Calculated properties

r²SCAN predicts that Sc2Ga9Al [P4/mmm] has an imaginary part of the dielectric constant due to interband transitions at 3 eV of 14 and an imaginary part of the dielectric constant due to interband transitions at 5 eV of 5.4.

r²SCAN gives cubic Pd6Ag2S [#225] an imaginary part of the dielectric constant due to interband transitions at 3 eV of 14 and an imaginary part of the dielectric constant due to interband transitions at 5 eV of 5.3.

r²SCAN predicts that hexagonal YRh2Ge [#194] has an imaginary part of the dielectric constant due to interband transitions at 0.5 eV of 76, an imaginary part of the dielectric constant due to interband transitions at 0.75 eV of 72, an imaginary part of the dielectric constant due to interband transitions at 1 eV of 41, an imaginary part of the dielectric constant due to interband transitions at 1.25 eV of 34, an imaginary part of the dielectric constant due to interband transitions at 1.5 eV of 28 and an imaginary part of the dielectric constant due to interband transitions at 2 eV of 21.

r²SCAN gives monoclinic TaPt8Zn2 [#12] an imaginary part of the dielectric constant due to interband transitions at 0.5 eV of 88, an imaginary part of the dielectric constant due to interband transitions at 0.75 eV of 62, an imaginary part of the dielectric constant due to interband transitions at 1 eV of 46, an imaginary part of the dielectric constant due to interband transitions at 1.25 eV of 41, an imaginary part of the dielectric constant due to interband transitions at 1.5 eV of 32 and an imaginary part of the dielectric constant due to interband transitions at 2 eV of 28.

r2SCAN+rVV10 gives CaZnSb2 [I4/mmm] an imaginary part of the dielectric constant due to interband transitions at 0.5 eV of 13, an imaginary part of the dielectric constant due to interband transitions at 0.75 eV of 9.0, an imaginary part of the dielectric constant due to interband transitions at 1 eV of 13, an imaginary part of the dielectric constant due to interband transitions at 1.25 eV of 5.4, an imaginary part of the dielectric constant due to interband transitions at 1.5 eV of 4.3 and an imaginary part of the dielectric constant due to interband transitions at 2 eV of 5.3.

r²SCAN predicts that trigonal SrYbZn2O2S2 [#156] has an imaginary part of the dielectric constant due to interband transitions at 0.5 eV of 2.5, an imaginary part of the dielectric constant due to interband transitions at 0.75 eV of 1.2, an imaginary part of the dielectric constant due to interband transitions at 1 eV of 1.6, an imaginary part of the dielectric constant due to interband transitions at 1.25 eV of 1.9, an imaginary part of the dielectric constant due to interband transitions at 1.5 eV of 1.2 and an imaginary part of the dielectric constant due to interband transitions at 2 eV of 2.1.

r²SCAN predicts that CaPdPb [P-62m] has an imaginary part of the dielectric constant due to interband transitions at 3 eV of 8.6 and an imaginary part of the dielectric constant due to interband transitions at 5 eV of 5.6.

r²SCAN gives tetragonal NiPd4Zn5 [#123] an imaginary part of the dielectric constant due to interband transitions at 3 eV of 8.5 and an imaginary part of the dielectric constant due to interband transitions at 5 eV of 7.7.